DFT results

1. Pm-3m SrZrO3(100) on Fm-3m RbF(100): r²SCAN+rVV10 work of separation 1.41 J/m², shortest distance across 2.28 Å, interface dipole 2.33 eV